{"formula": "SiO2(001) [P43212] deposited on tetragonal SnO2(110)", "xc": "r²SCAN+rVV10", "work of separation [J/m²]": 1.72, "shortest distance across [Å]": 1.63, "interface dipole [eV]": 1.67}
{"formula": "tetragonal Sr2TcO4", "sg": "#139", "case": "at a temperature of 300 K", "xc": "r2SCAN", "frequency below which heat is carried in 100 nm grains (50%) [cm-1]": 118, "frequency below which heat is carried in 100 nm grains (90%) [cm-1]": 507}
{"formula": "rhombohedral Mn3Sb(PO4)6", "sg": "#146", "xc": "r²SCAN+U", "sizes of spin moments (with spin-orbit coupling, Mn) [μB]": 2.57, "net spin moment (with spin-orbit coupling) [μB per formula unit]": 2.00}
{"formula": "hexagonal BaPt3Ni2", "sg": "#191", "xc": "LDA", "lowest optical phonon at the zone centre (negative if imaginary) [cm⁻¹]": 84.05}
{"formula": "rhombohedral CsK2SbI6", "sg": "#146", "xc": "r²SCAN+rVV10", "energy above hull [meV/atom]": 77, "cohesive energy [eV/atom]": 2.55, "density [g/cm³]": 3.72, "formation energy with spin-orbit coupling [eV/atom]": -1.121}
{"formula": "rhombohedral ordered Rb0.5Na0.5HgBr3", "sg": "#148", "xc": "r²SCAN+rVV10", "calculated least direct gap [eV]": 2.58, "calculated band gap with spin-orbit coupling [eV]": 2.45}
{"formula": "tetragonal In2TeO6", "sg": "#136", "xc": "r2SCAN", "electron mass (in the ab plane) [m_e]": 0.25, "electron mass (along c) [m_e]": 0.21}
{"formula": "Nd4GeSe3", "sg": "I4/mmm", "xc": "r2SCAN", "density [g/cm³]": 6.78, "energy above competing phases [meV/atom]": -5, "states at Fermi level [per eV per atom]": 0.35}
{"formula": "cubic SrCu3Mn4O12", "sg": "#204", "xc": "r²SCAN+U", "bulk modulus [GPa]": 217}
{"formula": "tetragonal LaMg2Ge2", "sg": "#139", "xc": "r2SCAN", "shear modulus [GPa]": 39.1, "Young's modulus [GPa]": 97.6, "Poisson ratio": 0.25, "density [g/cm³]": 4.93, "hydrostatic bulk modulus [GPa]": 63.9, "universal anisotropy index": 0.19}
{"formula": "rhombohedral Zr2GaN", "sg": "#160", "xc": "PBEsol", "resistivity at 300 K [μΩ cm]": 30}
{"formula": "Ga2Al2As3Sb", "sg": "Cmm2", "xc": "GFN1-xTB (tight binding)", "elastic Debye temperature [K]": 261.7}
{"formula": "delta-GeS2", "sg": "I41/acd", "case": "Ga on Ge's site", "xc": "r²SCAN+rVV10 with HSE06 band edges", "remark": "further charges may be stable", "emission width at 300 K (electron capture at charge 0) [eV]": 0.42}
{"formula": "cubic ordered Mg0.75Hg0.25S", "sg": "#215", "xc": "PET-MAD-S 1.6 (machine-learned potential)", "remark": "without LO-TO splitting", "highest zone-center phonon [cm-1]": 346}
{"formula": "trigonal Cu2ScCrO4", "sg": "#164", "xc": "r²SCAN+U shifted to the HSE06 gap", "onset of direct absorption at 1 per μm [eV]": 3.60, "calculated onset above band gap [eV]": 0.50, "onset of direct absorption at 10 per μm [eV]": 3.67, "direct absorption at 589 nm [per μm]": 0.00, "efficiency of an ideal solar cell 0.5 μm thick by direct absorption [%]": 0.7}
{"formula": "MgGeTeO6", "sg": "P-31c", "case": "Sb on Te's site", "xc": "r²SCAN with HSE06 band edges", "remark": "further charges may be stable", "unpaired electrons (charge 0)": 1, "unpaired electrons (charge -1)": 0.00}